Calculated properties

KCa2Cd2Sb3 (Pnma, orthorhombic) was studied in r²SCAN+rVV10 shifted to the HSE06 gap, where its theoretical absorption onset energy minus bandgap equals 0.53 eV, its energy at which direct absorption first reaches 10 per micrometre equals 2.10 eV, its direct optical absorption coefficient α at λ = 589 nm equals 10 per μm and its ideal PCE at 0.5 μm absorber thickness (direct transitions only) equals 11.1 %. Within r²SCAN, the (100) surface of SrTm2S4 (Pnma) (ending in Sr over S, from the bulk band edges) (remark: 4f levels left out) is found to have a surface EA of 2.63 eV. Sr2Mg15In2 (R-3m, rhombohedral) was studied in r²SCAN, where its electric field gradient V_zz at Sr equals 0.70 ×10²¹ V/m², its Sr-site field-gradient asymmetry parameter equals 0.00, its magnitude of e²qQ/h at the Sr site equals 5.15 MHz, its Sr NQR frequency ν_NQR (highest line) equals 0.858 MHz, its electric field gradient V_zz at In equals -2.63 ×10²¹ V/m² and its In-site field-gradient asymmetry parameter equals 0.00. Within r²SCAN+rVV10, ordered Mg0.5Zn0.5Te (P-4m2, tetragonal) is found to have a theoretical density of 4.66 g/cm³, an E_compound − E_competing phases of 21 meV atom⁻¹ and an E_coh of 2.89 eV/atom. Within HSE, kesterite Cu2ZnSiTe4 is found to have a theoretical minimum direct band gap of 1.556 eV. Experiment gives Cu2ZnSiTe4 (stannite, I-42m) a band gap of 1.47 eV (300 K, direct). Within r²SCAN+rVV10, Tl2BaNbCl8 (P2/m) is found to have an E_above_hull of 101 meV atom⁻¹, an E_coh of 3.79 eV/atom, a theoretical density of 4.21 g/cm³ and a DFT+SOC formation energy of -1.741 eV/atom. Y2Ti3O9 (Pnma, orthorhombic) was studied in r²SCAN, where its mean Bader charge on yttrium atoms equals 2.24 e, its mean Bader charge on titanium atoms equals 2.35 e and its mean Bader charge on oxygen atoms equals -1.28 e. Within HSE, palladium substituting for molybdenum in Mo2Ga2C (P63/mmc, hexagonal) (1 of 16 replaced) is found to have a near-Fermi-level density of states (DOS, window half-width ≈ 0.4 eV) of 0.264 states/eV per atom. Hf2MnCo3 (R-3m, rhombohedral) (ε_biax = -1.5% in the (0001) plane) was studied in HSE, where its theoretical E_gap equals 0.00 eV. YCu3V4O12 (C2/m, monoclinic) was studied in r²SCAN+U, where its abs. cross section per particle volume (small sphere in water, 400–700 nm) equals 10 μm²/μm³ and its abs. cross section per particle volume (small sphere in water, 700–1350 nm) equals 7.5 μm²/μm³. Within r²SCAN, Ni2Cu3Zn3 (P-62m, hexagonal) is found to have a mean Bader charge on nickel atoms of -0.30 e, a mean Bader charge on copper atoms of -0.01 e and a mean Bader charge on zinc atoms of 0.21 e. A (101)-oriented surface of CoPtTe4 (P2/m, monoclinic) (terminated by Te over Pt) was studied in r²SCAN+rVV10, where its E_vac − E_F equals 5.18 eV. Within r²SCAN, yttrium fluoroselenide (P21/m, monoclinic) is found to have an Y 4d orbital occupancy per atom of 1.4, a band center ε_4d − E_VBM of occupied Y states of -3.57 eV, a Se 4p orbital occupancy per atom of 4.8, a band center ε_4p − E_VBM of occupied Se states of -1.64 eV, a F 2p orbital occupancy per atom of 5.6 and a band center ε_2p − E_VBM of occupied F states of -5.69 eV. Within r²SCAN+rVV10, Te0.55Si0.32Ge0.13 glass (remark: a learned potential made the glass) is found to have a mass per unit volume of 4.53 g/cm³. Within mBJ, CaGa2SSe3 (P1, triclinic) is found to have a harmonic mean of the directional hole effective masses of 1.345 m0. SbS2 (C2/m, monoclinic) was studied in HSE, where its theoretical smallest valence-to-conduction band separation at the same k-point equals 2.09 eV. The hydrogen–hydrogen complex (H_i–H_i) in cuprite cuprous oxide was studied in HSE, where its pairing energy (isolated defects minus complex) for (H_i–H_i)⁺ from H_i⁰ + H_i⁺ equals 0.74 eV and its pairing energy (isolated defects minus complex) for (H_i–H_i)⁰ from H_i⁰ + H_i⁰ equals 1.19 eV. V2CuAl (P21/m, monoclinic) was studied in r²SCAN, where its V 3d partial density of states at the Fermi level per eV per V atom equals 0.81, its Cu 3d partial density of states at the Fermi level per eV per Cu atom equals 0.084 and its Al 3p partial density of states at the Fermi level per eV per Al atom equals 0.20. Palladium substituting for tantalum in tantalum pentoxide (Cmmm, orthorhombic) (8.33% Pd-doped) was studied in PBEsol+SOC, where its net spin magnetic moment per cell equals 0.992 μB, its maximum spin magnetic moment on a single atom equals 0.249 μB and its largest orbital moment magnitude on any atom equals 0.009 μB. Ti2NbO6 (P-31m) was studied in r²SCAN, where its Curie-Weiss temperature θ_CW equals 303 K. Sc5Pd6Al (Immm) was studied in r²SCAN, where its interband ε_2 at 3 eV equals 5.5 and its interband ε_2 at 5 eV equals 14. Within WC, Si2GeSn (R3m) (at 4 GPa) is found to have a theoretical E_gap of 0.00 eV. Within r²SCAN+U, CaMn2F6 (P42/mnm, tetragonal) is found to have a centroid of the Ca-projected phonon DOS of 238 cm^-1, a centroid of the Mn-projected phonon DOS of 199 cm^-1 and a centroid of the F-projected phonon DOS of 255 cm^-1. NbB5O10 (P21/c) was studied in r²SCAN, where its E_above_hull equals 112 meV atom⁻¹, its E_coh equals 6.64 eV/atom and its theoretical density equals 2.44 g/cm³. Within r²SCAN+rVV10 with HSE06 band edges, antisite arsenic on the tin sublattice in Ca5Sn2As6 (Pbam, orthorhombic) is found to have a number of unpaired spins in charge state +1 of 0.00, a number of unpaired spins in charge state 0 of 1 and a number of unpaired spins in charge state -1 of 0.00. Sr3Ga3SbSi2O14 (P321, trigonal) was studied in r²SCAN (remark: signs depend on the cell's orientation), where its r41 (electronic contribution) equals 0.00 pm/V and its r11 (electronic contribution) equals 0.36 pm/V. BaY2PdO5 (P4/mbm, tetragonal) was studied in r²SCAN, where its single-crystal elastic constant C11 equals 217 GPa, its single-crystal elastic constant C12 equals 122 GPa, its single-crystal elastic constant C13 equals 86.3 GPa, its single-crystal elastic constant C33 equals 298 GPa, its single-crystal elastic constant C44 equals 64.9 GPa and its single-crystal elastic constant C66 equals 81.2 GPa. Cs3KMg2Cl8 (P-3m1, trigonal) was studied in r²SCAN+rVV10, where its E_above_hull equals 62 meV atom⁻¹, its E_coh equals 3.52 eV/atom and its theoretical density equals 2.73 g/cm³. Within HSE, thulium substituting for cadmium in CdZnGe2P4 (I-4, tetragonal) (remark: 4f levels left out) is found to have a charge-state transition level (+/0) referenced to the VBM of 1.80 eV and a charge-state transition level (+/0) under the CBM of 0.04 eV. Within r²SCAN, TiMnPtAl (F-43m, cubic) is found to have a NN Mn–Al separation of 2.60 Å, a NN Ti–Mn separation of 2.60 Å and a NN Ti–Pt separation of 2.60 Å. Ca4BiAsN (I4mm, tetragonal) was studied in r²SCAN+rVV10, where its electric field gradient V_zz at Bi equals -12.2 ×10²¹ V/m², its Bi-site field-gradient asymmetry parameter equals 0.00, its magnitude of e²qQ/h at the Bi site equals 124 MHz, its Bi NQR frequency ν_NQR (highest line) equals 20.7 MHz, its electric field gradient V_zz at As equals -0.40 ×10²¹ V/m² and its As-site field-gradient asymmetry parameter equals 0.00. lanthanum cobaltite (R-3c, rhombohedral) was studied in r²SCAN+U, where its valence-band effective DOS at 300 K equals 8.6e+19 cm⁻³, its E(VB) − E(VB−1) equals 0.06 eV and its energy separation between the spin-up and spin-down valence-band maxima equals 0.01 eV.